Simulation summary

Within DFT-PBE, cubic Lu2MnS4 (No. 227) is found to have a total magnetic moment of 0.00 μB per formula unit.
Within r2SCAN0, monoclinic Mg(IO3)2·H2O (No. 14) is found to have a total magnetic moment of 0.00 μB per formula unit.
triclinic TlIn3Al8P12 (No. 1) was studied in DFT (r2SCAN), where its total magnetic moment equals 0.00 μB per formula unit.
orthorhombic CdSr2MnO5 (No. 71) was studied in LAK (remark: not the ground state), where its total magnetic moment equals 3.00 μB per formula unit.
rhombohedral Ba4ZrTaRu2O12 (No. 166) was studied in r2SCAN+D3(BJ) (remark: another spin order may be lower), where its total magnetic moment equals 3.0 μB per formula unit.
Within DFT (r2SCAN), tetragonal Ti3Fe2In (No. 123) is found to have a total magnetic moment of 0.9 μB per formula unit.
Within DFT (r2SCAN), monoclinic Zn3HfO5 (No. 14) is found to have a total magnetic moment of 0.00 μB per formula unit.
Within DFT (r2SCAN), trigonal K3PdC2 (No. 162) is found to have a total magnetic moment of 0.00 μB per formula unit.